Simulation summary

formula & theory & remark & electron barrier [eV] & hole barrier [eV] \\
\hline
P6_3/mmc C(0001) on I4_1/a CaMoO4(001) & r²SCAN+rVV10 with HSE06 band edges & this method failed a lab check: a barrier's change between two metals on one substrate & 0.93 & 3.89 \\